Computed values

Sm₂InGe₂ (P4/mbm, #127); DFT (r2SCAN); energy below which phonons contribute half of the electrical resistivity at 77 K 10 meV
CaNi2Zn10 (Fmmm); DFT (r2SCAN); real part of the dielectric function at 633 nm -10; absorptive part ε_2 of the complex permittivity for 633 nm light 21